Simulation summary

Compound, Space group, Method, Result
ScSi2, C2/m, r²SCAN, interband ε2 (3 eV) 14; interband ε2 (5 eV) 12
SrAu5Ga, I-4m2, r²SCAN, interband ε2 (3 eV) 8.3; interband ε2 (5 eV) 5.4
BiMnSe2, R-3m, r²SCAN+rVV10, interband ε2 (0.5 eV) 46; interband ε2 (0.75 eV) 34; interband ε2 (1 eV) 16; interband ε2 (1.25 eV) 12; interband ε2 (1.5 eV) 11; interband ε2 (2 eV) 11
ordered Hf0.5Ti0.5Zn, P4/mmm, r²SCAN, interband ε2 (0.5 eV) 47; interband ε2 (0.75 eV) 39; interband ε2 (1 eV) 31; interband ε2 (1.25 eV) 28; interband ε2 (1.5 eV) 32; interband ε2 (2 eV) 23
SrMgAgAu, R3m, r²SCAN, interband ε2 (3 eV) 3.5; interband ε2 (5 eV) 3.4
ScRhSi3, Cmmm, r²SCAN, interband ε2 (0.5 eV) 53; interband ε2 (0.75 eV) 32; interband ε2 (1 eV) 26; interband ε2 (1.25 eV) 17; interband ε2 (1.5 eV) 14; interband ε2 (2 eV) 14
La2RhPt, Amm2, r²SCAN, interband ε2 (0.5 eV) 27; interband ε2 (0.75 eV) 24; interband ε2 (1 eV) 25; interband ε2 (1.25 eV) 25; interband ε2 (1.5 eV) 20; interband ε2 (2 eV) 22
CuPd2PtO6, Cmmm, r²SCAN+U, interband ε2 (0.5 eV) 3.3; interband ε2 (0.75 eV) 6.2; interband ε2 (1 eV) 9.0; interband ε2 (1.25 eV) 16; interband ε2 (1.5 eV) 15; interband ε2 (2 eV) 12
Zr3RhPd2Zn3, P-62m, r²SCAN, interband ε2 (0.5 eV) 116; interband ε2 (0.75 eV) 42; interband ε2 (1 eV) 36; interband ε2 (1.25 eV) 21; interband ε2 (1.5 eV) 13; interband ε2 (2 eV) 21
KHf2Te4, C2/m, r²SCAN+rVV10, interband ε2 (0.5 eV) 0.56; interband ε2 (0.75 eV) 0.18; interband ε2 (1 eV) 1.0; interband ε2 (1.25 eV) 5.6; interband ε2 (1.5 eV) 7.6; interband ε2 (2 eV) 4.4
Sc2Pt9Zn, P4/mmm, r²SCAN, interband ε2 (3 eV) 18; interband ε2 (5 eV) 8.6
Sc4C2SbSe, P-6m2, r²SCAN, interband ε2 (0.5 eV) 7.5; interband ε2 (0.75 eV) 33; interband ε2 (1 eV) 11; interband ε2 (1.25 eV) 9.3; interband ε2 (1.5 eV) 11; interband ε2 (2 eV) 12